Compound & Symmetry & Functional & Remark & Result \\
\hline
InSb$_{0.9375}$As$_{0.0625}$/Mg$_{0.0625}$Cd$_{0.9375}$Te heterojunction on a (110) InSb substrate & - & HSE06 + spin-orbit coupling & a layer has next to no gap & hole barrier from the first layer into the second 0.746 eV; calculated first layer's gap -0.047 eV; calculated second layer's gap 1.359 eV \\
TbAl2 & Fd-3m & r2SCAN meta-GGA & - & absorption of a small sphere in water (400 to 700 nm) 12 μm²/μm³; absorption of a small sphere in water (700 to 1350 nm) 4.1 μm²/μm³ \\
Pm6NiBr10 & P-1 & r2SCAN+rVV10 & - & net moment without 4f moments 0.00 μB per formula unit \\
Sc6As2TeS3 & C2/m & r2SCAN meta-GGA & - & elastic constant (C46) -10.4 GPa \\